HSE06 predicts that the (131) surface of Na2PdO3 (C2/m) (ending in O over Na2PdO, from the bulk band edges) has a surface ionization energy of 5.79 eV.